Calculated properties

DFT (r2SCAN) run on AgOsP₂O₈ (space group C2/m) finished: ΔE_hull = 26 meV/atom, cohesive energy Ec = 5.05 eV per atom, ρ = 5.04 g cm⁻³, formation energy E_f calculated with spin–orbit coupling (SOC) = -1.678 eV per atom